rhombohedral Sb₂Se₃ (R-3c) / r2SCAN+rVV10 shifted to the HSE06 gap / n(E ⊥ c) at 589 nm 5.14 / index of refraction along c at a wavelength of 589 nm 5.39; vs measured: Sb2Se3 (Pnma): refractive index 4.05 (at 1550 nm, crystalline state, ellipsometry)
YVO₄(110) (zircon structure) covered by In(101) / r2SCAN+rVV10 (remark: this method failed a lab check: a work of adhesion's change between two substrates) / work of separation 0.44 J/m² / Wad (capped at 2γ_metal) 0.44 J/m² / Young's contact angle 99 deg
cubic Sr₄Al₆O₁₂S (I-43m) / DFT (r2SCAN) / nearest-neighbour Al–O distance 1.75 Å / nearest-neighbour Sr–O distance 2.47 Å / nearest-neighbour Sr–S distance 2.97 Å
nordenskiöldine (CaSn(BO₃)₂), Li(Ca) defect / DD-RSH-CAM (remark: further charges may be stable) / ε(0/-1) − Ev 2.53 eV / Ec − ε(0/-1) 5.46 eV
monoclinic YCuMgSe₃ (P2₁/m), free carriers (electrons) / HSE06 with spin–orbit coupling / thermoelectric power at 900 K and a carrier density of 1e+18 cm⁻³ -548 μV K⁻¹ / thermoelectric power at 900 K and a carrier density of 1e+19 cm⁻³ -352 μV K⁻¹ / thermoelectric power at 900 K and a carrier density of 1e+20 cm⁻³ -168 μV K⁻¹
trigonal In₄Ga₂Se₅S (P3m1) / DFT (LDA) / hole effective mass (harmonic mean over directions) 0.154 m₀
monoclinic Ni₁₁Pt₂₀Cu₄Au₄Zn₃ (C2/m) / DFT (r2SCAN) / density ρ 16.42 g/cm^3 / ΔE vs. competing phases 17 meV per atom / energy of cohesion 4.91 eV/atom / DOS(EF) 0.58 per eV per atom
monoclinic Ag₃TaI₂F₆ (C2/m) / DFT (r2SCAN) / ⟨V_Bader⟩(Ag) 23.6 Å3 / ⟨V_Bader⟩(Ta) 8.7 Å3 / ⟨V_Bader⟩(I) 39.9 Å3 / ⟨V_Bader⟩(F) 15.8 Å3
tetragonal GdAg₄Cu₄In₃Ga₄Se₁₆ (P-4) / HSEsol / density ρ 5.79 g/cm^3 / ΔE vs. competing phases 39 meV per atom
tetragonal NbCoGa₂ (P4/mmm), -3% uniaxial strain along [100], other dimensions held / HSE12s / calculated VBM–CBM gap 0.00 eV
tetragonal Ag₃TlGa₂S₆ (I-4) / DFT (LDA) (remark: doubtful: the gap is so narrow that the bands may be inverted) / me* 0.05 m₀
hexagonal CaCo₅ (P6/mmm) / DFT (r2SCAN) / a-axis length 5.044 Å / lattice constant c 3.825 Å / density ρ 6.595 g/cm^3 / average nearest-neighbor distance 2.488 Å